{"formula": "Sr₆In₂O", "sg": "#225", "xc": "DFT-r2SCAN", "nearest neighbours (Sr–O) [Å]": 2.56, "nearest neighbours (Sr–In) [Å]": 3.77}
{"formula": "Pd5Bi2", "sg": "Cccm", "xc": "DFT-r2SCAN", "nearest neighbours (Pd–Pd) [Å]": 2.81, "nearest neighbours (Pd–Bi) [Å]": 2.83}
{"formula": "Fr₂RuBr₆", "sg": "#225", "xc": "r²SCAN+rVV10", "nearest neighbours (Ru–Br) [Å]": 2.50, "nearest neighbours (Fr–Br) [Å]": 3.79}
{"formula": "RbMgPO4", "sg": "Pnma", "xc": "DFT-r2SCAN", "nearest neighbours (P–O) [Å]": 1.52, "nearest neighbours (Mg–O) [Å]": 1.90, "nearest neighbours (Rb–O) [Å]": 2.95}